Computed values

When TiGeMoS4 in Pbcm, No. 57 is calculated with r²SCAN+rVV10, the net spin moment is 0.00 μB/atom. We ran LDA on C15 HfZn2 and found that its net spin moment is 0.06 μB/atom.